DFT results

At the SevenNet-l3i5 (machine-learned potential) level, rutile SnO2 [P42/mnm] shows a cell volume V of 75.66 Å³ and a number of atoms in the cell of 6.
According to MACE-MPA-0 (a learned potential that was trained on PBE), at its own relaxed structure and not DFT's, CsCl-type RuHf has a cell volume V (Z = 1) of 34.14 Å³.
At the r2SCAN+rVV10 level, δ-NaAsSe2 shows a cell volume V of 1651 Å³ and a number of atoms in the cell of 64.
At the r²SCAN level, FeMgRb2F6 [#139] shows a cell volume V of 278.2 Å³, a number of atoms in the cell of 20 and a volume per atom of 13.91 Å³.
According to GGA-PBEsol, Ga2ZnSe4 [#111] has a cell volume V (Z = 1) of 163.7 Å³ and a volume per atom of 23.39 Å³.
According to r²SCAN, NbOF3 [#9] has a cell volume V (20 atoms) of 274.4 Å³.
According to HSE12, VW7 [P4/mmm] has a cell volume V (Z = 1) of 123.6 Å³ and a volume per atom of 15.45 Å³.
At the r²SCAN level, Au8Hf [#139] shows a cell volume V of 322.2 Å³ and a number of formula units Z of 2.
At the r²SCAN level, HfAsTe [#71] shows a cell volume V (12 atoms) of 270.0 Å³.
According to SevenNet-l3i5 (machine-learned potential), ZnPb3MgTe5 [#8] has a cell volume V (Z = 2) of 673.2 Å³.
According to rVV10, Nb4Te5S3 [#8] has a cell volume V of 607.2 Å³ and a number of formula units Z of 2.
According to r²SCAN, TlLiI [#129] has a cell volume V (12 atoms) of 357.6 Å³ and a volume per atom of 29.80 Å³.
According to r²SCAN, Ni6NbSc [#194] has a cell volume V of 194.7 Å³ and a number of formula units Z of 2.
According to GGA-PBEsol, double perovskite IrCaBa2O6 (remark: not the ground state) has a cell volume V (40 atoms) of 584.3 Å³.
According to PET-OMAD-S (machine-learned potential), Na6GeTe [#47] has a cell volume V (8 atoms) of 299.0 Å³.
According to r²SCAN, Ni2CuAl3 [P3m1] has a cell volume V (Z = 1) of 76.63 Å³ and a volume per atom of 12.77 Å³.